Calculations on trigonal SrMg2Bi2 intermetallic (P-3m1) with r2SCAN+rVV10 yield a theoretical hydrostatic deformation potential of the lowest direct gap (dE/d ln V) of -4.36 eV and a bulk modulus under hydrostatic loading of 38.2 GPa.

Calculations on hexagonal Mg2V3O8 (magnesium vanadium oxide) (P6_3mc) with r2SCAN+U yield a theoretical hydrostatic deformation potential of the lowest direct gap (dE/d ln V) of -0.66 eV, a volume dependence of the magnetic moment, ∂ln m/∂ln V of 0.26 and a bulk modulus under hydrostatic loading of 148 GPa.

Calculations on cubic MgZnCo4S8 (magnesium zinc cobalt sulfide) (F-43m) with r2SCAN yield a theoretical hydrostatic deformation potential of the lowest direct gap (dE/d ln V) of 0.56 eV and a bulk modulus under hydrostatic loading of 111 GPa.

With r2SCAN+U, we obtain for quadruple perovskite ErCu3Fe4O12 (remark: 4f levels left out; 4f moments left out) a theoretical hydrostatic deformation potential of the lowest direct gap (dE/d ln V) of 1.74 eV, a volume dependence of the magnetic moment, ∂ln m/∂ln V of 0.14 and a bulk modulus under hydrostatic loading of 213 GPa.